First-principles data

Q: What does r2SCAN+rVV10 give for InGa3Sb4 (space group P-43m) (at 300 K)?
A: The frequency below which heat is carried (50%) is 37 cm-1 and the frequency below which heat is carried (90%) is 83 cm-1.

Task: estimate the r2SCAN result for ULa3O6Cl3 (space group P6_3/m) (at 600 kelvin).
Answer: frequency below which heat is carried (50%) 46 cm-1 and frequency below which heat is carried (90%) 410 cm-1

Q: What does r2SCAN give for Ta2La2O7F2 (space group C2/m) (at 300 kelvin)?
A: The frequency below which heat is carried (50%) is 66 cm-1 and the frequency below which heat is carried (90%) is 246 cm-1.

Q: What does r2SCAN give for ordered Ba0.2Sr0.8O (space group C2/m) (at 300 kelvin)?
A: The frequency below which heat is carried (50%) is 50 cm-1 and the frequency below which heat is carried (90%) is 170 cm-1.

Task: estimate the r2SCAN+rVV10 result for ordered Cu3Ta0.5Nb0.5Te4 (space group P-4m2) (at 600 kelvin).
Answer: frequency below which heat is carried (50%) 31 cm-1 and frequency below which heat is carried (90%) 58 cm-1

Q: What does r2SCAN+U give for VSF3 (space group P2_1/c) (at 300 kelvin)?
A: The frequency below which heat is carried (50%) is 46 cm-1 and the frequency below which heat is carried (90%) is 172 cm-1.

Task: estimate the r2SCAN result for TiNdLiO4 (space group P4/nmm) (at 600 kelvin).
Answer: frequency below which heat is carried (50%) 82 cm-1 and frequency below which heat is carried (90%) 417 cm-1

Task: estimate the r2SCAN result for Cu3La3Sb4 (space group I-43d) (at 300 kelvin).
Answer: frequency below which heat is carried (50%) 49 cm-1 and frequency below which heat is carried (90%) 121 cm-1

Q: What does r2SCAN give for B8O (space group Pm) (at 300 kelvin)?
A: The frequency below which heat is carried (50%) is 164 cm-1 and the frequency below which heat is carried (90%) is 289 cm-1.

Task: estimate the r2SCAN+U result for PdCoZnO4 (space group Imma) (at 300 kelvin).
Answer: frequency below which heat is carried (50%) 63 cm-1 and frequency below which heat is carried (90%) 173 cm-1

Q: What does r2SCAN+U give for Ga2MnTeO8 (space group Cmmm) (at 600 kelvin)?
A: The frequency below which heat is carried (50%) is 100 cm-1 and the frequency below which heat is carried (90%) is 291 cm-1.

Q: What does r2SCAN+rVV10 give for Ge2SiAs3 (space group C2/m) (at 600 kelvin)?
A: The frequency below which heat is carried (50%) is 52 cm-1 and the frequency below which heat is carried (90%) is 111 cm-1.

Task: estimate the r2SCAN result for BeGeAsP (space group Cc) (at 600 kelvin).
Answer: frequency below which heat is carried (50%) 68 cm-1 and frequency below which heat is carried (90%) 132 cm-1

Task: estimate the r2SCAN+U+rVV10 result for PtMn3O8 (space group R-3m) (at 600 kelvin).
Answer: frequency below which heat is carried (50%) 92 cm-1 and frequency below which heat is carried (90%) 248 cm-1

Task: estimate the r2SCAN+rVV10 result for ThSc3Rb3Te8 (space group R-3m) (at 300 kelvin).
Answer: frequency below which heat is carried (50%) 37 cm-1 and frequency below which heat is carried (90%) 101 cm-1

Q: What does r2SCAN give for Fe4TiSi3 (space group P4/mmm) (at 600 kelvin)?
A: The frequency below which heat is carried (50%) is 208 cm-1 and the frequency below which heat is carried (90%) is 325 cm-1.